When Ti4IrAu intermetallic [#123] is calculated with r²SCAN, the electrical resistivity at 300 K is 48 μΩ cm.
When CaCu4ZnGa2 intermetallic [#166] is calculated with r²SCAN, the average Bader volume of Ca is 14.4 Å³, the average Bader volume of Cu is 16.0 Å³, the average Bader volume of Zn is 12.2 Å³ and the average Bader volume of Ga is 17.8 Å³.
We ran r²SCAN on Sc2CuAu intermetallic [#123] and found that its minimum Sc–Au interatomic distance is 2.87 angstrom and its minimum Sc–Cu interatomic distance is 2.87 angstrom.
When CoInGaO4 (cobalt indium gallium oxide) [#74] is calculated with r2SCAN+U, the electron density-of-states effective mass is 0.26 m_0, the conduction-band effective DOS at 300 K is 3.3e+18 cm⁻³, the gap to the next-higher conduction band in the same spin channel is 1.39 eV, the hole effective mass mh* is 2.3 m_0, the mh* (DOS) is 5.2 m_0 and the hole effective density of states (Nv) at 300 K is 2.9e+20 cm⁻³.
We ran r2SCAN+rVV10 on Ca(O2)Cl2 [C2/m] and found that its E_f is -1.7 eV per atom. In the lab, Ca(O2)Cl2 (phase not stated) shows a formation enthalpy of -178.6 kcal/mol (298 K).
When mobile holes (h⁺) in langasite-type barium tantalum gallium silicate is calculated with r2SCAN + SOC (remark: The holes are so heavy that they may hop rather than move in bands, which the calculation assumes), the thermopower at 300 K for a doping level of 1e+18 cm⁻³ is 706 μV/K, the thermopower at 300 K for a doping level of 1e+19 cm⁻³ is 508 μV/K, the thermopower at 300 K for a doping level of 1e+20 cm⁻³ is 310 μV/K and the thermopower at 300 K for a doping level of 1e+21 cm⁻³ is 118 μV/K.
When ThFe4P2 (thorium iron phosphide) [#58] is calculated with r²SCAN, the total DOS at the Fermi energy calculated with SOC is 0.49 per eV per atom.
When MoCrMn4 [F-43m] is calculated with r2SCAN + SOC, the μ_orb of Cr (spins ∥ b) is -0.026 Bohr magnetons.